PBEsol gives InScAl4N6 (P3m1) a cell volume V of 142.4 Å³ and a number of atoms in the cell of 12.
EAM (force field) predicts that Ti4CoNiAl5 (Pm) (remark: doubtful: it relaxed to a cell whose proportions differ from the given one's by over 8%) has a conventional cell volume of 182.4 Å³, a number of atoms in the cell of 11 and a volume per atom of 16.58 Å³.
PBEsol gives Sc3B (R-3m) a cell volume V (hexagonal axes) of 236.8 Å³ and a number of formula units Z of 3.
r²SCAN predicts that Mg4Mn5(AsO4)6 (P21/c, no. 14) has a volume of the conventional unit cell of 976.6 Å³ and a number of formula units Z of 2.
r²SCAN gives magnesium ferrite (Imma, no. 74) a unit cell volume of 289.8 Å³, a number of atoms in the cell of 28 and a volume per atom of 10.35 Å³.
r2SCAN+SOC predicts that SrPdAg4 (P-6m2, no. 187) has a volume of the unit cell (6 atoms) of 124.8 Å³.
PET-OMAD-S (machine-learned potential) gives Ti2MoAl (Fm-3m) a unit cell volume of 246.5 Å³ and a number of atoms in the cell of 16.
r²SCAN gives Sr6SSe3Te2 (C2/m, no. 12) a cell volume (24 atoms) of 781.9 Å³.
PBEsol predicts that K2NiF4-type Ca2SiO4 (I4/mmm) has a cell volume (14 atoms) of 147.3 Å³.
SevenNet-l3i5 (machine-learned potential) gives Al3GaTeSeS2 (P1, no. 1) a unit cell volume of 428.3 Å³, a number of formula units Z of 2 and a volume per atom of 26.77 Å³.
r²SCAN gives LiGaW2O8 (P2/c, no. 13) a unit-cell volume (24 atoms) of 257.3 Å³.
r²SCAN predicts that Zr2Rh2InGa (Amm2, no. 38) has a unit-cell volume of 213.4 Å³ and a number of formula units Z of 2.
HSEsol gives HeZnTe (F-43m, no. 216) a unit cell volume of 239.5 Å³, a number of formula units Z of 4 and a volume per atom of 19.96 Å³.
MS1 predicts that CeSnS4 (P4/mmm, no. 123) has a cell volume (6 atoms) of 138.7 Å³.
r²SCAN predicts that TiRh2Cu (P4/mmm, no. 123) has a cell volume V (4 atoms) of 54.28 Å³ and a volume per atom of 13.57 Å³.
LDA gives Sn2O3H2 (R-3) a volume of the unit cell (hexagonal axes) of 1030 Å³ and a number of atoms in the cell of 84.